Crystal; Symmetry; Case; Theory; Remark; Result
Ni2CoO6; P-31m; -; r²SCAN+rVV10; -; E_f -0.97 eV per atom
Cs2BiF5; P4/mmm; -; r²SCAN+rVV10; -; "crystallographic density D_x 4.68 g/cc; energy relative to the most stable decomposition products 104 meV/atom; E_coh per atom 3.83 eV per atom"
trigonal GeMoAsTe₂; P3̄m1; -; HSE06 with spin-orbit coupling; -; calculated band gap 0.70 eV
ScSe; P63/mmc; -; PW91; -; "DOS within ~0.2 eV of E_F 0.689 states/eV per atom; ⟨v_F⟩ 3.599 10⁵ m/s; polycrystalline shear modulus in the Voigt-Reuss-Hill approximation 48.85 GPa; Hill-averaged Young's modulus 122.3 GPa; C11 125.8 GPa; C12 41.18 GPa"
monoclinic ordered In₀.₂₅Al₀.₇₅P₀.₅As₀.₅; Pm; +2.4% (001) biaxial strain, out-of-plane dimension fixed; GGA-PBE; doubtful; static ε_r 12.9
cubic NbMo; Pm3̄m; SL with (m, n) = (1, 1); GGA-PBEsol; -; "DOS within ~0.4 eV of E_F 0.645 states/eV per atom; polycrystalline shear modulus in the Voigt-Reuss-Hill approximation 85.68 GPa; Hill-averaged Young's modulus 228.9 GPa; free-carrier plasma energy averaged over all directions 8.547 eV; ρ × λ (directional average) 6.155 10⁻¹⁶ Ω m²; ν_H 0.336"
Ba3Ir2O9; R-3m; -; r2SCAN meta-GGA; -; energy relative to the most stable decomposition products 10 meV/atom
orthorhombic ordered Ga₀.₅Al₀.₅Sb; C222; -; PBE+rVV10L; -; atomic volume 23.7 Å^3/atom
orthorhombic Sr₂NbO₄; Cmce; -; r²SCAN+rVV10; -; "crystallographic density D_x 5.44 g/cc; energy relative to the most stable decomposition products 23 meV/atom; E_coh per atom 6.25 eV per atom; total DOS at the Fermi energy 0.23 per eV per atom"
triclinic PbThF₈; P1̄; -; r²SCAN+rVV10; -; "crystallographic density D_x 7.15 g/cc; energy relative to the most stable decomposition products 19 meV/atom; E_coh per atom 4.93 eV per atom"
tetragonal K₂PdI₆; I4/m; -; r²SCAN with spin-orbit coupling; -; "r2SCAN spin splitting at the valence band maximum 0.000 meV; valence-band-edge Rashba constant calculated with r²SCAN 0.00 eV Å; CBM spin splitting (r2SCAN) 0.000 meV; Rashba coupling strength α_R at the bottom of the conduction band in r2SCAN 0.00 eV Å; ΔE_valley (VBM, r2SCAN) 0.000 meV"
TlZnCl3; Pnma; -; HSE06 hybrid DFT; -; calculated minimum direct energy gap 4.47 eV
tetragonal lithium iron(III) oxide; P4₃2₁2; -; r²SCAN+U; -; atomic volume 11.5 Å^3/atom
monoclinic Zr₆PbBi; C2; -; r2SCAN meta-GGA; -; E_f -0.27 eV per atom
rhombohedral RuFeBr₆; R3; 2D sheet, 2-layer; rev-vdW-DF2; doubtful; energy of cleavage 0.31 J m⁻²
Be4CN4; Cmcm; -; GGA-PBE; -; "crystallographic density D_x 2.97 g/cc; energy relative to the most stable decomposition products 208 meV/atom; E_coh per atom 5.45 eV per atom"